Computed values

C16H14IN3S2 (space group P1), at p = 3 GPa / r²SCAN+D3(BJ) / maximum first-shell H–neighbour separation r_max 1.089 Å / relative volume change -14.58 %